Simulation summary

According to r2SCAN+U+rVV10, monoclinic MnI2·2H2O in C2/m, No. 12 has an absolute local spin moment on Mn including SOC of 4.17 μB.

At the r2SCAN+SOC level, p-type transport in orthorhombic SrAu2P4 in Fddd, No. 70 (remark: The undoped crystal's own electrons and holes change the coefficient by 10 μV/K or more up to 10¹⁸ per cm³ at 300 K, up to 10¹⁹ at 600 K and up to 10²⁰ at 900 K, and the second set's often at heavier doping and lower temperature too. Those values hang on the gap, and on giving electrons and holes the same relaxation time. r2SCAN usually makes a gap too narrow. HSE06 gives these bands a gap of 0.45 eV) shows a Seebeck coefficient S at T = 900 K and doping concentration 1e+18 cm⁻³ of 66 uV/K, a Seebeck coefficient S at T = 900 K and doping concentration 1e+19 cm⁻³ of 90 uV/K, a Seebeck coefficient S at T = 900 K and doping concentration 1e+20 cm⁻³ of 173 uV/K and a Seebeck coefficient S at T = 900 K and doping concentration 1e+21 cm⁻³ of 49 uV/K.